Simulation summary

## AlSiSe3 (space group P-31m, #162)
MPB, on r²SCAN+rVV10 with the gap of HSE06 results
shortest anomalous-dispersion wavelength λ_min of a waveguide: 662 nm